DFT-r2SCAN run on TiCo8 (C2/m, No. 12) (remark: doubtful) finished: cell volume V (18 atoms) = 202.7 Å³